SevenNet-0 (machine-learned potential) run on Mg3Cd3SSe5 (Cm) finished: unit cell volume = 666.6 Å³, number of formula units Z = 2
LDA run on HfNi4Al3 (P4/mmm) finished: unit cell volume = 99.25 Å³, number of formula units Z = 1
PBEsol run on LiCO2 (P21/c) finished: unit cell volume (Z = 4) = 149.2 Å³
MACE-MPA-0 (machine-learned potential) run on NaCoO2 (C2/m) (remark: doubtful: it relaxed to a cell whose proportions differ from the given one's by over 8%) finished: unit cell volume = 80.14 Å³, number of formula units Z = 2
PBEsol run on Ti3Mo2Al (P4/mmm) finished: unit cell volume = 93.53 Å³, number of atoms in the cell = 6
PBE run on TiBeB (Cmcm) finished: unit cell volume (12 atoms) = 124.6 Å³
r2SCAN+rVV10 run on Ba2BiInTe5 (Cmc21) finished: unit cell volume = 1324 Å³, number of formula units Z = 4, volume per atom = 36.78 Å³
r2SCAN run on Sr2ZnMoO6 (P21/c) finished: unit cell volume (Z = 2) = 248.4 Å³, volume per atom = 12.42 Å³